Simulation summary

According to HSE06, MgSn2O5 in Cmcm has a ΔHf of -1.93 eV atom⁻¹.
According to PBEsol, Ru3RhCo3 in R3m has a ΔHf of 0.16 eV atom⁻¹.
According to r²SCAN+SOC, AsGe5Ti3 in No. 5 has a ΔHf of -0.43 eV atom⁻¹.
According to r²SCAN+U, vanadomalayaite (CaO5SiV) has a ΔHf of -3.06 eV atom⁻¹.